First-principles data

* AuNb$_{6}$Ru (Pm-3): r2SCAN room-temperature resistivity 57.9 uOhm cm
* NbTa$_{2}$ (Fd-3m), at the lattice parameters of ZrTa$_{2}$: r2SCAN (remark: doubtful) room-temperature resistivity 124.5 uOhm cm
* AuCoSn$_{4}$ (P4/mmm): r2SCAN room-temperature resistivity 18.6 uOhm cm
* GeScZn (P6$_{3}$/mmc): r2SCAN room-temperature resistivity 32.0 uOhm cm
* Ta3C2 (R-3m): r2SCAN room-temperature resistivity 14.0 uOhm cm
* Pt$_{3}$Ru$_{3}$W$_{2}$ (P-6m2): r2SCAN room-temperature resistivity 25.7 uOhm cm